Measurements on unstrained SiO2 (phase not stated) find a band gap of 9.0 eV (300 K). With HSE, we obtain for hexagonal silica (SiO<sub>2</sub>) [P6<sub>3</sub>22] (+1.12% shear deformation between [11-20] and [1-100]) a calculated band gap of 7.29 eV. With HSE12s, we obtain for Na2TlPSe4 [I-42m] (at 2 GPa) a calculated band gap of 2.70 eV. With HSE, we obtain for ScInSnF6 [P3m1] a calculated band gap of 4.06 eV. With AM05, we obtain for HfFeNiSi2 [I-4m2] a calculated band gap of 0.00 eV. With r²SCANh, we obtain for rhombohedral LiBi<sub>3</sub>O<sub>6</sub> [R3] a calculated band gap of 3.09 eV. Calculations on rhombohedral PtIn<sub>2</sub>GeO<sub>6</sub> [R3] ([0001] axis strained uniaxially by +1.2%) with HSE yield a calculated band gap of 0.00 eV. With HSE, we obtain for monoclinic rubidium hydrogen sulfate (RbHSO<sub>4</sub>) [Pc] a calculated band gap of 7.37 eV. With HSE, we obtain for L12 NiPt<sub>3</sub> a calculated band gap of 0.00 eV. With HSE, we obtain for monoclinic Hf<sub>2</sub>ZrNi<sub>2</sub>Pd<sub>2</sub>P<sub>4</sub> [Pm] a calculated band gap of 0.00 eV. Calculations on cubic ammonium hexachloropalladate ((NH<sub>4</sub>)<sub>2</sub>PdCl<sub>6</sub>) [Fm-3m] with HSE yield a calculated band gap of 2.13 eV. Calculations on cubic BaSrOsH<sub>6</sub> [F-43m] with HSE yield a calculated band gap of 3.37 eV. With GLLB-SC, we obtain for SiSn [I-4] (+1.6% biaxial strain in the (001) plane, other dimensions held) a calculated band gap of 0.87 eV. With r²SCANh, we obtain for Cd2ZnS3 [P63mc] a calculated band gap of 2.37 eV. Experiment gives YFeO3 (Pnma) a band gap of 2.6 eV. Calculations on orthorhombic yttrium orthoferrite [Pnma] with HSEsol yield a calculated band gap of 3.53 eV. With AM05, we obtain for cubic YLuF<sub>6</sub> [Fm-3m] a calculated band gap of 6.70 eV. With GGA-PBEsol, we obtain for Hf2Mn3Co [R-3m] a calculated band gap of 0.00 eV.